First-principles data

r²SCAN predicts that Sr8Ag [I4/mmm] has a colour CIELAB (L*) of 86, a colour CIELAB (a*) of 0.00, a colour CIELAB (b*) of 11 and a colour CIELAB (C*) of 11.